CsBaNp$_{2}$O$_{7}$ (P4/mmm, tetragonal) / r2SCAN meta-GGA / unit cell volume (11 atoms) 203.7 Å³
InP (P42/mnm) / r²SCANh / unit cell volume (Z = 4) 215.6 Å³ / volume per atom 26.94 Å³